First-principles data

Calculations on ScV2O6 in Cm, no. 8 with r²SCAN+U+rVV10 yield a conventional cell volume of 231.1 Å³ and a number of formula units Z of 2.